Simulation summary

CaCrCl4 (P-1) / r2SCAN+rVV10 / density ρ: 2.58 g/cm3 / energy relative to competing phases: 40 meV atom⁻¹ / cohesive energy per atom: 3.96 eV/atom